Simulation summary

NaHoTe2 [R-3m], carriers: electrons / PBEsol, with HSE06's band energies / best-axis electron mobility from a full-matrix-element calculation: 70 cm²/Vs / in-plane (basal) mobility of electrons in a uniaxial crystal: 70 cm²/Vs / μ_e along c: 58 cm²/Vs / n-type weighted mobility μ_n(m_d*/m_0)^(3/2): 86 cm²/Vs / electron transport lifetime τ_tr: 17 fs / magnitude of the Seebeck coefficient at an electron concentration of 10¹⁸ cm⁻³ in that model: 490 μV/K